We ran PBEsol on NiInSn (P3m1) and found that its unit cell volume is 58.14 Å³ and its number of atoms in the cell is 3.

We ran PBEsol on WTi (Cmm2) and found that its unit cell volume (16 atoms) is 253.0 Å³ and its volume per atom is 15.81 Å³.

When ordered HfGe$_{0.5}$Si$_{0.5}$O$_{4}$ (C2/m) is calculated with r2SCAN+rVV10, the unit cell volume (24 atoms) is 251.3 Å³.

We ran r2SCAN on Sc$_{2}$PdB$_{6}$ (Pbam) and found that its unit cell volume (Z = 4) is 351.7 Å³.